DFT results

AgNiSe2 (P63/mmc) / r2SCAN + spin-orbit coupling / nickel orbital moment m_orb for S ∥ c: 0.043 Bohr magnetons / Ni orbital magnetic moment (spin quantization axis along a): 0.047 Bohr magnetons
Cu2Al2Te3Se (C2), Se vacancy / r2SCAN+rVV10 with HSE06 band edges / no. of unpaired e⁻ (charge 0): 0.00 / no. of unpaired e⁻ (charge -1): 1 / no. of unpaired e⁻ (charge -2): 0.00
Li2La2PdPt3O8 (211) (No. 25) / r2SCAN / specific surface energy: 1.15 J m⁻²
ZrCuAl (11-20) (No. 187), 8.4 Å film / r2SCAN-L / work function Φ: 4.19 eV
CaNi5Zn7 (Imm2) / r2SCAN / R at λ = 450 nm: 53 % / R at λ = 550 nm: 58 % / R at λ = 633 nm: 62 % / R at λ = 650 nm: 63 %
Zn12GaAl3Sb8Te10 (P1) / r2SCAN+rVV10 / net magnetic moment μ: 0.00 μB per atom
KBa4(BO3)3 (No. 40) / r2SCAN / EFG tensor eigenvalue V_zz for K: 0.72 ×10²¹ V/m² / asymmetry parameter η of the K EFG tensor: 0.47 / K quadrupolar coupling constant C_Q (absolute value): 1.06 MHz / highest-frequency K NQR line: 0.547 MHz
SrCaSn (No. 62) / r2SCAN / dω/dP of the highest-frequency phonon: 6.9 cm-1/GPa / Grueneisen coefficient of the highest-lying vibrational mode: 1.17 / minimum phonon Gruneisen parameter with a low-frequency cutoff of 50 cm-1: 0.6 / bulk modulus: 32 GPa
SrO4Cl2 (No. 68), nanosheet, 1 layer / PBEsol+D3 / cleavage energy: 0.36 J m⁻²
Sc4GeTe3 (No. 221) / r2SCAN+rVV10 / weighted surface energy γ̄ (Wulff shape): 0.584 J m⁻² / Wulff area fraction of the main facet family: 100 % / flatness of the minimum-surface-energy crystal shape: 1 / elongation of the equilibrium crystal shape: 1 / degree of sphericity of the equilibrium crystal habit: 0.81 / E_form (5 nm NP): -1.084 eV atom⁻¹
orthorhombic perovskite neodymium gallium oxide / r2SCAN / average Bader charge of Nd: 2.21 e / average Bader charge of Ga: 1.99 e / average Bader charge of O: -1.40 e
ZnGa2S4(100) covered by PbTe(100) / r2SCAN+rVV10 / W_sep: 0.31 J m⁻² / shortest film–substrate distance: 2.60 angstrom / interface dipole barrier: -1.01 eV
CdVO3 (Pnma) / r2SCAN+rVV10 / formation energy from the elements: -2.17 eV atom⁻¹
hexagonal strontium cobaltate / HSE06 / theoretical smallest direct gap: 2.61 eV
ScIrZn (No. 63) / r2SCAN / d_NN(Ir–Zn): 2.59 angstrom / d_NN(Sc–Ir): 2.74 angstrom
YFeGe2O7 (No. 12) / r2SCAN+U / Néel transition temperature: 43 K / MFA critical temperature T_c: 71 K / θ_CW: -75 K / magnon energy bandwidth: 7.5 meV / maximum magnon velocity v_max: 4.8 km s⁻¹ / smallest spin wave velocity: 1.0 km s⁻¹